hexagonal AuCuBa2Sb2 (P-6m2, hexagonal) | r2SCAN+rVV10 | states at Fermi level with spin-orbit coupling 0.02 per eV per atom
ZnTe (F-43m), Cl on Te's site next to N on Te's site | HSE06 hybrid DFT (remark: shallow levels aren't counted) | highest stable charge 0 e